DFT results

Al2AsGa2P3 in Amm2; PBE; volume of the conventional unit cell (16 atoms): 348.0 Å³; volume per atom: 21.75 Å³
FH7Ti4 in P-43m; SevenNet-0 (machine-learned potential); cell volume V: 89.22 Å³; number of atoms in the cell: 12
PdTi3Zn2 in P4/mmm; r2SCAN+rVV10; unit-cell volume: 91.56 Å³; number of atoms in the cell: 6
At2Ca2ClF in P-4m2; rVV10; cell volume V: 174.3 Å³; number of atoms in the cell: 6; volume per atom: 29.05 Å³